First-principles data

When substitutional Ga on the Hf site in orthorhombic Hf(CN₂)₂ (Pbcn) is calculated with r2SCAN, against HSE06's band edges, the acceptor CTL w.r.t. VBM is 0.88 eV, the ionisation energy of the defect's deepest level with respect to the closer band edge is 0.88 eV, the defect-related photoluminescence (PL) peak energy is 2.17 eV and the defect capture barrier Eb (classical) is 1.44 eV.